Q: What does HSE06 give for the (110) surface of Sr2MgWO6 [Fm-3m] (ending in 2 O over Sr2MgWO2, from the bulk band edges)?
A: The surface ionization energy is 7.08 eV.